UCoGe (P63/mmc) by DFT (LDA) -> net magnetic moment 1.36 μB/formula unit
Sb15IF48 (Cm, monoclinic) by optB86b-vdW -> magnetic moment 0.00 μB per formula unit